First-principles data

In0.1875Al0.6875Ga0.125As/Al0.75Ga0.25As0.8125P0.1875 on GaAs(001) | HSE06 + spin-orbit coupling | CBO (Al0.75Ga0.25As0.8125P0.1875 relative to In0.1875Al0.6875Ga0.125As) -0.0764 eV | VBO (In0.1875Al0.6875Ga0.125As relative to Al0.75Ga0.25As0.8125P0.1875) 0.174 eV | calculated band gap of In0.1875Al0.6875Ga0.125As 1.84 eV | calculated band gap of Al0.75Ga0.25As0.8125P0.1875 1.94 eV
Zn0.125Cd0.875Se/Hg0.0625Cd0.9375Se on Zn0.25Cd0.75Se(001) | HSE06 + spin-orbit coupling | CBO (Hg0.0625Cd0.9375Se relative to Zn0.125Cd0.875Se) -0.153 eV | VBO (Zn0.125Cd0.875Se relative to Hg0.0625Cd0.9375Se) -0.0568 eV | calculated band gap of Zn0.125Cd0.875Se 1.44 eV | calculated band gap of Hg0.0625Cd0.9375Se 1.23 eV